At the r2SCAN+D3(BJ) level, W2CSe2 in R-3m, rhombohedral shows a lowest optical phonon at the zone centre (negative if imaginary) of 107.5 cm⁻¹. At the GGA-PBEsol level, Ti2PtLiIn2 in P-6m2, hexagonal shows a lowest optical phonon at the zone centre (negative if imaginary) of -25.39 cm⁻¹.